DFT results

optB88-vdW predicts that matlockite-type BaFI (P4/nmm) has a conventional cell volume (6 atoms) of 175.3 Å³. r²SCAN gives monoclinic V4Mn2Zn3C3 (C2/c, no. 15) a conventional cell volume of 562.6 Å³ and a number of formula units Z of 4.